compound  space group  method  unit cell volume [Å³]  number of atoms in the cell
Al2ZrTaN4  P2/m  DFT-r2SCAN  78.69  8
tetragonal NaAlS2  I-42d  r2SCAN+rVV10  353.6  16